## PbSn2STe2 (space group Cm, monoclinic)
SOGGA results
volume of the conventional unit cell: 343.2 Å³
number of formula units Z: 2

## AuIn5Se8 (gold indium selenide) (space group F-43m, cubic)
PBEsol results
volume of the unit cell (Z = 4): 1451 Å³
volume per atom: 25.91 Å³